With r2SCAN meta-GGA, we obtain for cubic K4Ga4Ge12Si7 (space group P-43n) an E_form of -0.2 eV/atom.
With r2SCAN+rVV10, we obtain for cubic scandium monoselenide (100) on cubic iron(100) an interface separation energy of 1.98 J/m2, a shortest interatomic distance across the interface of 2.64 Å and a work function difference (film minus the substrate) of -0.93 eV.